We ran DFT-PBEsol on AlB2-type lutetium diboride and found that its electrons' mean free path at 300 K is 11.73 nm.
When B1 yttrium monosulfide is calculated with DFT-PBEsol, the electrons' mean free path at 300 K is 5.133 nm.
We ran DFT (r2SCAN) on kotulskite (PdTe) (P63/mmc) (remark: doubtful) and found that its electrons' mean free path at 300 K is 4.802 nm.
When L12 ScPt3 (Pm-3m) is calculated with DFT-PBEsol, the electrons' mean free path at 300 K is 9.223 nm.
When fcc Ca (Fm-3m) (+1.5% shear strain between [001] and [110]) is calculated with DFT (r2SCAN), the electrons' mean free path at 300 K is 24.64 nm.
We ran DFT-PBEsol on 3R-calcium disilicide (+2.4% uniaxial strain along [11-20]) and found that its electrons' mean free path at 300 K is 13.81 nm.
We ran DFT-PBEsol on L12 Zr3Al (at 8 GPa) and found that its electrons' mean free path at 300 K is 5.238 nm.
When rock-salt titanium carbide (at 3 GPa) is calculated with DFT (r2SCAN), the electrons' mean free path at 300 K is 24.40 nm.
We ran DFT-PBEsol on hexagonal barium aluminum silicide (BaAlSi) (P-6m2) and found that its electrons' mean free path at 300 K is 2.989 nm.
When rock-salt LaTe (Fm-3m) is calculated with DFT-PBEsol, the electrons' mean free path at 300 K is 5.993 nm.
We ran DFT-PBEsol on AlB2-type magnesium diboride (P6/mmm) (+1.6% uniaxial strain along [0001]) and found that its electrons' mean free path at 300 K is 18.48 nm.
We ran DFT-PBEsol on cubic AuGa2 intermetallic (Fm-3m) and found that its electrons' mean free path at 300 K is 11.42 nm.